1. Li$_{3}$MnN$_{3}$Sr in R$\bar{3}$: DFT (PBE) calculated density 3.63 g/cm³, decomposition energy ΔE$_{d}$ (compound minus competing phases) -15 meV per atom, cohesive energy E$_{c}$ 3.91 eV/atom
2. AlAs$_{2}$LiO$_{7}$ in C2: r²SCAN+rVV10 calculated density 4.18 g/cm³, decomposition energy ΔE$_{d}$ (compound minus competing phases) 0 meV per atom, cohesive energy E$_{c}$ 4.89 eV/atom; vs measured: AlAs2LiO7 (monoclinic): density = 4.146 g/cm³ (calculated from lattice parameters, X-ray)
3. Eu₃AsBr₃ in No. 221: r²SCAN+rVV10 calculated density 5.70 g/cm³, decomposition energy ΔE$_{d}$ (compound minus competing phases) 4 meV per atom, cohesive energy E$_{c}$ 4.14 eV/atom, DOS at E$_{F}$ 0.09 per eV per atom
4. GaThZn in Immm: r²SCAN+rVV10 calculated density 9.31 g/cm³, decomposition energy ΔE$_{d}$ (compound minus competing phases) 12 meV per atom, cohesive energy E$_{c}$ 4.22 eV/atom, DOS at E$_{F}$ 0.58 per eV per atom
5. Li5Nd9Ti16O48 in Pm: r2SCAN meta-GGA calculated density 5.26 g/cm³, decomposition energy ΔE$_{d}$ (compound minus competing phases) 24 meV per atom
6. ClO$_{3}$PbV in Pnma: r²SCAN+rVV10 calculated density 6.08 g/cm³, decomposition energy ΔE$_{d}$ (compound minus competing phases) -15 meV per atom, cohesive energy E$_{c}$ 5.12 eV/atom
7. CuGe2ICl2 in P-3m1: r²SCAN+D4 calculated density 4.05 g/cm³, decomposition energy ΔE$_{d}$ (compound minus competing phases) 51 meV per atom
8. AgCrCsTe$_{2}$ in Cccm: r²SCAN+rVV10 calculated density 5.80 g/cm³, cohesive energy E$_{c}$ 3.15 eV/atom
9. Cl$_{3}$CrK in C2/c: r²SCAN+U+rVV10 calculated density 2.62 g/cm³, decomposition energy ΔE$_{d}$ (compound minus competing phases) 12 meV per atom
10. PbGe2 in I41/amd: r2SCAN meta-GGA calculated density 6.78 g/cm³, decomposition energy ΔE$_{d}$ (compound minus competing phases) 207 meV per atom, cohesive energy E$_{c}$ 3.32 eV/atom, DOS at E$_{F}$ 0.13 per eV per atom
11. Sc6WO12 in R-3: r2SCAN meta-GGA calculated density 4.98 g/cm³, decomposition energy ΔE$_{d}$ (compound minus competing phases) -10 meV per atom, cohesive energy E$_{c}$ 7.05 eV/atom
12. CuGa$_{2}$LiTe$_{4}$ in I$\bar{4}$: DFT (PBEsol) calculated density 5.367 g/cm³, average nearest-neighbor distance 2.593 angstrom, lattice constant a 6.092 angstrom, c-axis length 12.01 angstrom, mean bond length at the Li site for 4-fold coordination 2.671 angstrom, mean bond length at the Cu site for 4-fold coordination 2.560 angstrom
13. Ba$_{3}$O$_{6}$U in R$\bar{3}$: r2SCAN meta-GGA calculated density 6.64 g/cm³, decomposition energy ΔE$_{d}$ (compound minus competing phases) 13 meV per atom, cohesive energy E$_{c}$ 6.14 eV/atom
14. BNbS in R3m: r²SCAN+rVV10 calculated density 5.38 g/cm³, decomposition energy ΔE$_{d}$ (compound minus competing phases) -43 meV per atom, cohesive energy E$_{c}$ 6.46 eV/atom, DOS at E$_{F}$ 0.10 per eV per atom
15. MgScTe₂ in No. 160: r2SCAN meta-GGA calculated density 5.16 g/cm³, cohesive energy E$_{c}$ 3.66 eV/atom, DOS at E$_{F}$ 0.18 per eV per atom
16. Na3NO4 in R3c: r2SCAN meta-GGA calculated density 2.71 g/cm³, cohesive energy E$_{c}$ 3.53 eV/atom
17. CuMnS$_{2}$ in Pna2$_{1}$, ISPIN = 1: DFT (PBE) calculated density 4.48 g/cm³, cohesive energy E$_{c}$ 3.66 eV/atom, DOS at E$_{F}$ 0.64 per eV per atom
18. AsO$_{4}$P in Cc: r2SCAN meta-GGA calculated density 3.55 g/cm³, decomposition energy ΔE$_{d}$ (compound minus competing phases) 21 meV per atom, cohesive energy E$_{c}$ 4.79 eV/atom
19. Ba$_{3}$Ga$_{3}$SiZn$_{2}$ in P$\bar{6}$m2: r2SCAN meta-GGA calculated density 5.14 g/cm³, decomposition energy ΔE$_{d}$ (compound minus competing phases) 65 meV per atom, cohesive energy E$_{c}$ 2.89 eV/atom, DOS at E$_{F}$ 0.79 per eV per atom
20. N$_{3}$Ta$_{2}$V in P3: r2SCAN meta-GGA calculated density 11.72 g/cm³, cohesive energy E$_{c}$ 7.11 eV/atom, DOS at E$_{F}$ 0.109 per eV per atom
21. AsCl$_{4}$N$_{3}$S$_{20}$ in Pm: r²SCAN+D4 calculated density 1.92 g/cm³, decomposition energy ΔE$_{d}$ (compound minus competing phases) 140 meV per atom
22. elpasolite CrF$_{6}$NaRb$_{2}$: DFT (PBE) calculated density 3.80 g/cm³, decomposition energy ΔE$_{d}$ (compound minus competing phases) -37 meV per atom, cohesive energy E$_{c}$ 4.20 eV/atom
23. silicon tetrafluoride in I$\bar{4}$3m: rev-vdW-DF2 calculated density 2.15 g/cm³, decomposition energy ΔE$_{d}$ (compound minus competing phases) -3144 meV per atom; vs measured: density = 2.12 g/cm³ (cubic)
24. sodium orthoborate in Cmcm: r2SCAN meta-GGA calculated density 2.56 g/cm³, cohesive energy E$_{c}$ 4.70 eV/atom